According to DFT (r2SCAN), Au3Ga4La2Sc (space group P-4m2, #115) has a bulk modulus of 92 GPa.
According to r²SCAN with HSE06 band edges, P on S's site in Tb2S3 (space group Pnma) (site 4c at 0.12 0.25 0.94, in the growth that favours it most) has a defect formation energy with E_F halfway between the VBM and CBM of 0.75 eV.
At the DFT-PBEsol level, IKO6Sr2 (space group R-3, #148) (remark: without LO-TO splitting) shows a maximum zone-center phonon frequency (no LO-TO splitting) of 693 cm⁻¹.
At the r²SCAN+rVV10 level, C10H8Cl3N3OS (space group P-1) shows an elastic shear modulus of 6.0 GPa, a Young's modulus of 15.7 GPa, a Poisson ratio (ν) of 0.30, a ρ of 1.82 g/cm^3, a hydrostatic bulk modulus of 12.3 GPa and a universal anisotropic index of 6.4.